Simulation summary

compound, space group, method, result
Ba₄Rh₂AgZn, P6̄m2, r2SCAN+rVV10, elastic constant (C11) 49.6 GPa; elastic constant (C12) 36.2 GPa; elastic constant (C13) 6.2 GPa; elastic constant (C33) 24.2 GPa; elastic constant (C44) 1.3 GPa
LaRhIrSnP, P4/nmm, r2SCAN, elastic constant (C11) 226 GPa; elastic constant (C12) 124 GPa; elastic constant (C13) 112 GPa; elastic constant (C33) 225 GPa; elastic constant (C44) 72.3 GPa; elastic constant (C66) 101 GPa
WTeSe, C2/m, r2SCAN+rVV10, elastic constant (C11) 37.3 GPa; elastic constant (C12) 27.8 GPa; elastic constant (C13) 36.6 GPa; elastic constant (C22) 129 GPa; elastic constant (C23) 46.8 GPa; elastic constant (C33) 146 GPa
Ag₈ZnAl₂, C2/m, r2SCAN, elastic constant (C44) 50.3 GPa; elastic constant (C55) 15.3 GPa; elastic constant (C66) 51.9 GPa; elastic constant (C15) -17.7 GPa; elastic constant (C25) 2.9 GPa; elastic constant (C35) 12.3 GPa
Sr₂ZrPt₇Ge₃, I4̄m2, r2SCAN, elastic constant (C11) 190 GPa; elastic constant (C12) 102 GPa; elastic constant (C13) 107 GPa; elastic constant (C33) 186 GPa; elastic constant (C44) 59.7 GPa; elastic constant (C66) 50.6 GPa
Zr₂Rh₂In₃, C2/m, r2SCAN, elastic constant (C46) -6.0 GPa
Pd₅CuAl₂, Pbam, r2SCAN, elastic constant (C44) 88.2 GPa; elastic constant (C55) 77.1 GPa; elastic constant (C66) 31.8 GPa
Sc₆Ge₂Te₃S, C2/m, r2SCAN, elastic constant (C11) 165 GPa; elastic constant (C12) 29.4 GPa; elastic constant (C13) 34.8 GPa; elastic constant (C22) 139 GPa; elastic constant (C23) 59.0 GPa; elastic constant (C33) 134 GPa